Compound; Space group; Theory; abs. cross section per particle volume (small sphere in water, 400–700 nm) [μm²/μm³]; abs. cross section per particle volume (small sphere in water, 700–1350 nm) [μm²/μm³]
Mg5Sn4Bi; P4/mmm; r2SCAN meta-GGA; 11; 2.9
La3Pt8Ge3; C2/m; r2SCAN meta-GGA; 15; 5.4